DFT results

Compound; Space group; Theory; Result
CsPO2; P3121; DFT-HSE06; "cell volume 293.6 Å³; number of formula units Z 3"
W2GaC; R3m; HISS; "volume of the unit cell (hexagonal axes) 155.3 Å³; number of formula units Z 3; volume per atom 12.94 Å³"
MgCaRb2As2; P-4m2; LAK; "unit cell volume (Z = 1) 192.2 Å³; volume per atom 32.03 Å³"
Ga2Al4Tl6S3Se9; Cm; r2SCAN+D3(BJ); "conventional cell volume 1295 Å³; number of formula units Z 2; volume per atom 26.98 Å³"
PbCdF6; R-3; DFT-PBEsol; "unit cell volume (hexagonal axes) 391.4 Å³; number of atoms in the cell 24"
ReCs3O4; I-42m; MACE-MPA-0 (machine-learned potential); "volume of the unit cell (Z = 2) 395.0 Å³; volume per atom 24.69 Å³"
Zr2CaBaO6; Amm2; SevenNet-l3i5 (machine-learned potential); "unit cell volume 301.1 Å³; number of formula units Z 2; volume per atom 15.05 Å³"
Fe2HgSe2; I4/mmm; DFT-PBEsol; "volume of the unit cell 205.0 Å³; number of atoms in the cell 10"
Ga2PtTe4; P21/m; r2SCAN+rVV10; "cell volume V 402.5 Å³; number of atoms in the cell 14"
La2YBiTe2; C2; DFT-PBEsol; "unit cell volume 383.8 Å³; number of atoms in the cell 12"
scheelite-type BaMoO4; I41/a; DFT-r2SCAN; "unit-cell volume 402.3 Å³; number of atoms in the cell 24"
MgB6; Pm-3m; DFT-PBEsol; "unit cell volume 68.78 Å³; number of atoms in the cell 7"
Mg2CdHgTe4; Pm; SOGGA; "unit cell volume 263.2 Å³; number of formula units Z 1"
NiPtFe; P3m1; DFT-PBE; "conventional cell volume 39.38 Å³; number of atoms in the cell 3"
Mg2Mn2S3Se; C2/m; SevenNet-0 (machine-learned potential); "cell volume V 290.8 Å³; number of formula units Z 2; volume per atom 18.17 Å³"
RbKAu2F8; I-4; DFT-r2SCAN; "unit cell volume 401.0 Å³; number of formula units Z 2; volume per atom 16.71 Å³"